DFT results

tetragonal Ba<sub>2</sub>MgAg<sub>7</sub> (No. 115) / DFT (r2SCAN) / Re(ε) at 633 nm: -11 / imaginary relative permittivity (2nk) at 633 nm: 11